formula  symmetry  system  theory  result
Mo14TiZr  Cmmm  -  DFT-r2SCAN  width of the photon-energy range with hyperbolic dispersion 0.00 eV; absorptive part ε2 of the interband dielectric function averaged from 800 to 2500 nm 43
ThPdBeSi2  I-4m2  -  DFT-HSE06  calculated Eg 0.00 eV
Ni2Co3  R-3m  (0001)-oriented surface  DFT-r2SCAN  surface energy per unit area 2.03 J m-2
Ni5Pd  P-6m2  (11-20)-oriented surface, 7.6 Å film  HISS  calculated Eg 0.00 eV
LiNbO3-type ZnSnO3  R3c  electrons  r2SCAN + SOC  maximum power factor divided by relaxation time at 300 K 1.9 ×10¹⁰ W/(m K² s); maximum power factor divided by relaxation time at 600 K 5.4 ×10¹⁰ W/(m K² s); maximum power factor divided by relaxation time at 900 K 9.7 ×10¹⁰ W/(m K² s)
germanium disulfide  I-42d  -  PBEsol on HSE06 bands + SOC  hole mobility perpendicular to the c axis at 300 K 27.00 cm2/V·s; μh,c (300 K) 40.05 cm2/V·s; 300 K mobility of holes in the loading direction 27.00 cm2/V·s; 300 K mobility of holes averaged over directions perpendicular to the stress 33.53 cm2/V·s
Y2Ni2Ga7Ge  I4mm  -  DFT-r2SCAN  interband contribution to ε2 at 0.5 eV 67; interband contribution to ε2 at 0.75 eV 47; interband contribution to ε2 at 1 eV 36; interband contribution to ε2 at 1.25 eV 34; interband contribution to ε2 at 1.5 eV 31; interband contribution to ε2 at 2 eV 30
GaLaCa2S5  Cmc21  -  DFT-r2SCAN  heat of formation -1.99 eV per atom